[r2SCAN] Co2PtV2 in P4/mbm: AFM ordering temperature (TN) = 117 K, magnetic transition temperature from mean-field theory (MFT) = 192 K, TCW = 143 K, spin-wave bandwidth = 208 meV
[r2SCAN] Cu2ScSn2Y in P3m1: principal component of the electric field gradient at the yttrium site = -1.69 ×10²¹ V/m², ηQ(Y) = 0.00, principal component of the electric field gradient at the scandium site = -0.86 ×10²¹ V/m², ηQ(Sc) = 0.00, Sc NQCC (absolute value) = 4.58 MHz, maximum scandium nuclear quadrupole resonance (NQR) frequency = 0.982 MHz